Calculated properties

Within r2SCAN, AlAg2BS4 (I-4) is found to have a unit-cell volume of 298.2 Å³ and a number of atoms in the cell of 16. Bi2Ca3 (P-3m1) was studied in PET-OMAD-S (machine-learned potential), where its unit-cell volume (Z = 1) equals 168.9 Å³ and its volume per atom equals 33.78 Å³. CoMg4 (C2/c) was studied in PBEsol, where its unit-cell volume (Z = 4) equals 386.0 Å³. ZnO was studied in PBEsol, where its unit-cell volume equals 47.16 Å³ and its number of formula units Z equals 2. Within r2SCAN, Zn2Au2Sr3P4 (P-3m1) is found to have a unit-cell volume of 243.8 Å³ and a number of atoms in the cell of 11. MnCo2PtNi4 (P4/mmm) was studied in PBEsol, where its unit-cell volume equals 89.77 Å³ and its number of formula units Z equals 1. RbAsI4O12 (C2) was studied in PBEsol, where its unit-cell volume (36 atoms) equals 596.0 Å³. Within PBE, Sn5In2 (C2/m) is found to have a unit-cell volume (14 atoms) of 393.5 Å³. Within r2SCAN+rVV10, orthorhombic InS is found to have a unit-cell volume (Z = 4) of 189.7 Å³. Ba6Si (P-62m) was studied in r2SCAN, where its unit-cell volume (7 atoms) equals 377.4 Å³. Within PET-OMat-S (machine-learned potential), NiIrMnTi (P42/mmc) is found to have a unit-cell volume of 106.9 Å³ and a number of formula units Z of 2. Within LDA, Bi3Te2Se (P3m1) is found to have a unit-cell volume (Z = 2) of 377.4 Å³ and a volume per atom of 31.45 Å³. Within HSE06, Pt5InAl4 (P4/mmm) is found to have a unit-cell volume of 151.0 Å³ and a number of formula units Z of 1. InHg7 (Fm-3m) was studied in r2SCAN, where its unit-cell volume (Z = 4) equals 853.3 Å³. AlPt2Sc3 (Immm) was studied in PBEsol, where its unit-cell volume (12 atoms) equals 221.8 Å³ and its volume per atom equals 18.49 Å³. V4FeS8 (P63/mmc) was studied in r2SCAN, where its unit-cell volume (Z = 2) equals 431.6 Å³. Within HISS, AgAuSe2 (C2/m) (remark: doubtful: it relaxed to a cell whose proportions differ from the given one's by over 8%) is found to have a unit-cell volume of 196.0 Å³ and a number of formula units Z of 2. Within r2SCAN, CdCuSi2P4 (I-4) is found to have a unit-cell volume of 311.2 Å³ and a number of atoms in the cell of 16. Within PET-MAD-S 1.6 (machine-learned potential), NaCl-type InTe is found to have a unit-cell volume of 242.6 Å³, a number of formula units Z of 4 and a volume per atom of 30.32 Å³. Within r2SCAN, Sn2Au7Cs4 (R-3m) is found to have a unit-cell volume (hexagonal axes) of 1235 Å³, a number of formula units Z of 3 and a volume per atom of 31.66 Å³. CoPrC2 (Cc) was studied in PBEsol, where its unit-cell volume (Z = 4) equals 196.1 Å³. Within r2SCAN, Nb2Zr3HfN6 (P-6m2) is found to have a unit-cell volume of 137.7 Å³ and a number of formula units Z of 1. CuGe4Se3Te2 (I4mm) was studied in PBEsol, where its unit-cell volume equals 442.8 Å³, its number of atoms in the cell equals 20 and its volume per atom equals 22.14 Å³. Within r2SCAN+rVV10, BeF2 (I-43m) is found to have a unit-cell volume of 549.7 Å³ and a number of formula units Z of 12. Within r2SCAN, RuAsP (P2/m) is found to have a unit-cell volume (Z = 2) of 94.32 Å³. ordered AlAs0.875Sb0.125 (I-42m) was studied in r2SCAN, where its unit-cell volume (32 atoms) equals 756.1 Å³. Within PBEsol, TiCrN2 (Cm) is found to have a unit-cell volume (Z = 2) of 70.82 Å³ and a volume per atom of 8.852 Å³. Within PET-OMAD-S+D3(BJ) (machine-learned potential), P4SeO7 (P-1) is found to have a unit-cell volume (24 atoms) of 351.5 Å³. Ir4Tm5Si10 (P4/mbm) was studied in r2SCAN, where its unit-cell volume (Z = 2) equals 659.3 Å³. CrGaZnO4 (Imma) was studied in r2SCAN+U, where its unit-cell volume (28 atoms) equals 289.2 Å³ and its volume per atom equals 10.33 Å³. Within PBEsol, ZnMgO2 (P3m1) is found to have a unit-cell volume of 47.32 Å³ and a number of formula units Z of 1. Within r2SCAN, HgNa3F6 (R3) is found to have a unit-cell volume (hexagonal axes) of 427.8 Å³ and a number of formula units Z of 3.